First-principles data

FeSSe in P2/m, #10 by DFT-r2SCAN => shear modulus μ 111 GPa, elastic modulus (E) 262 GPa, Poisson's coefficient ν 0.18, density 6.14 g/cm³, incompressibility K 136 GPa, universal anisotropy 0.22
β-Ga2O3 in C2/m, #12, Ge–Fe complex (GeGa–FeGa) by PBE0 => binding energy (positive if bound) for (Fe_Ga-Ge_Ga)^•• formed from Fe_Ga^• + Ge_Ga^• -0.26 eV, binding energy (positive if bound) for (Fe_Ga-Ge_Ga)^• formed from Fe_Ga^× + Ge_Ga^• 0.02 eV, binding energy (positive if bound) for (Fe_Ga-Ge_Ga)^× formed from Fe_Ga′ + Ge_Ga^• 0.48 eV
amorphous Al76Zr24 oxynitride with 40% N by DFT-r2SCAN (remark: a learned potential made the glass) => total dielectric constant (electronic + ionic) 13.019
Ag2CdSiTe4 in I-42m, #121, Sr on the Ag site (SrAg), optimal growth conditions for forming the defect by r2SCAN+rVV10 with HSE06 band edges => E_form at the VBM (q = +1) 1.24 eV, E_form at the VBM (q = 0) 2.34 eV, E_form at the VBM (q = -1) 3.80 eV
zircon-type O4PSc, interstitial H atom (H_i), optimal growth conditions for forming the defect by r2SCAN with HSE06 band edges => E_form at the VBM (q = +1) -1.71 eV, E_form at the VBM (q = -1) 7.90 eV
tetragonal Ga2AsP (112) [zincblende (110)]/tetragonal InGaSb2 (100) [zincblende (110)] heterojunction by r2SCAN+rVV10 with HSE06 band edges => valence band offset ΔE_v (positive if lower in InGaSb2) -0.59 eV, conduction band offset ΔE_c (positive if lower in InGaSb2) 1.06 eV
TiNb4Ir5 in P4/mmm by DFT-r2SCAN => average interband dielectric loss factor ε″ over the 800–2500 nm band 27
LiFeCr4O8 in F-43m, at 600 K by r2SCAN+U => cutoff frequency for 50% of the phonon heat transport 86 1/cm, cutoff frequency for 90% of the phonon heat transport 206 1/cm
La2InBi in Cmcm by r2SCAN+rVV10 => V_zz(In) -11.1 ×10²¹ V/m², (V_xx − V_yy)/V_zz at the In site 0.64, abs(C_Q) for In 207 MHz, highest NQR transition frequency for In 33.3 MHz, V_zz(Bi) -7.50 ×10²¹ V/m², (V_xx − V_yy)/V_zz at the Bi site 0.08
C10H13ClN4O5S2 in P-1, #2 by r2SCAN+rVV10 shifted to the HSE06 gap => optical absorption edge at 1 μm⁻¹ (direct transitions only) 4.33 eV, computed onset–gap separation (E_onset − E_gap) 0.03 eV, optical absorption edge at 10 μm⁻¹ (direct transitions only) 4.37 eV, α_direct at λ = 589 nm 0.00 per μm, maximum theoretical PV efficiency for a 0.5-micrometer-thick absorber (direct absorption only) 0.0 %
Al2BaGaZn in I4mm, #107 by DFT-r2SCAN => unscreened plasma frequency 4.55 eV, root-mean-square Fermi velocity 6.62 ×10⁵ m/s, bulk resistivity × electron mean free path 17.5 ×10⁻¹⁶ Ω m², minimum plasma frequency 3.00 eV, highest plasma frequency ω_p in any direction 5.15 eV, best-axis ρλ 14.4 ×10⁻¹⁶ Ω m²
Cr2Zr in Fd-3m, #227, in the NbCr2 lattice by DFT-r2SCAN => net magnetic moment μ 0.00 μB/atom
yavapaiite-type BaHfO8P2, N on the O site (NO), Wyckoff position 8j (0.03, 0.26, 0.31), chemical potential limit giving the lowest defect formation energy by r2SCAN with HSE06 band edges => E_form at the VBM (q = 0) 2.44 eV, E_form at the VBM (q = -1) 4.95 eV
LiY(CN2)2 in Pbcn, electrons by HSE06 + spin-orbit coupling => thermopower S with 1e+18 carriers/cm³ at 300 K -643 uV/K, thermopower S with 1e+19 carriers/cm³ at 300 K -446 uV/K, thermopower S with 1e+20 carriers/cm³ at 300 K -258 uV/K, thermopower S with 1e+21 carriers/cm³ at 300 K -115 uV/K
AgIrSc2 in Fm-3m, #225, 193Ir nuclear gamma resonance (NGR) spectrum by DFT-r2SCAN => isomer shift at Ir nuclei with respect to a metallic Ir absorber 1.94 mm/s, QS(Ir) 0.00 mm/s
BaNiRhSr in R3m, #160 by r2SCAN+rVV10 => unscreened Drude ħω_p 2.31 eV, smallest principal Drude plasma energy ħω_p 1.64 eV, lowest plasmon frequency 6.91 eV, solar absorptivity of the opaque material 51 %, luminous transmittance of a 10 nm thick film 31 %, width of the hyperbolic frequency range 0.00 eV
Mg3O8V2 in R-3m, #166, Li on the Mg site (Li_Mg) by r2SCAN with HSE06 band edges (remark: further charges may be stable) => ZPL energy for electron capture by the 0 charge state 3.96 eV, relaxation energy E_rel (electron capture, initial charge 0) 0.93 eV, average phonon energy ⟨ħω⟩ for electron trapping at a defect of charge 0 78 meV, lower limit of the Huang-Rhys parameter for electron capture at q = 0 11.9, classical CC-diagram barrier to nonradiative electron trapping by a defect of charge 0 2.48 eV, emission peak energy for radiative electron capture in charge state 0 3.03 eV
melt-quenched amorphous Al-Ti-Zr-La-O (cation ratio Al:Ti:Zr:La = 42:30:16:12) by r2SCAN+rVV10 (remark: a learned potential made the glass) => density 4.391 g/cm³, elastic modulus (E) 128.768 GPa, mean number of nearest neighbours around a cation 5.703, average bond length 2.051 Å, formation energy E_f -3.407 eV/atom
FeSbTe in P2_1/c, #14 by DFT-r2SCAN (remark: without LO-TO splitting) => top zone-centre optical mode 266 1/cm
LaNi2Zn in Pmmn, #59 by DFT-r2SCAN => ε″ (interband, 0.5 eV) 53, ε″ (interband, 0.75 eV) 48, ε″ (interband, 1 eV) 41, ε″ (interband, 1.25 eV) 38, ε″ (interband, 1.5 eV) 25, ε″ (interband, 2 eV) 20
Ga3SrZn in I4mm, #107 by DFT-r2SCAN => λ_dip (reflectance) 460 nm, reflectivity at the dip 54 %
trigonal Ge2Sb2Te5 by r2SCAN+D4 => energy barrier for interlayer sliding 1.99 meV Å⁻², interlayer sliding barrier (at the harder gap if there are two) 1.99 meV Å⁻²
melt-quenched amorphous SiN0.538 (mass density 2.564 g cm⁻³) by r2SCAN+rVV10 (remark: a learned potential made the glass; this method failed its lab check; its conductivities tend to be low) => κ_AF(100 K) 0.439 W/mK, κ_AF(150 K) 0.639 W/mK, κ_AF(200 K) 0.770 W/mK, κ_AF(250 K) 0.855 W/mK, κ_AF(400 K) 0.983 W/mK, κ_AF(500 K) 1.02 W/mK
Bi2O9Si3 in P6_3/m, #176, +1.2% axial strain in the [1-100] direction by DFT-r2SCAN => lattice parameter along the a axis 6.896 Å, c lattice constant 9.477 Å, density 5.534 g/cm³, average nearest-neighbor distance 1.695 Å, shortest Si–neighbor distance in the first coordination shell 1.613 Å, longest center-to-vertex distance in the Si coordination polyhedron 1.650 Å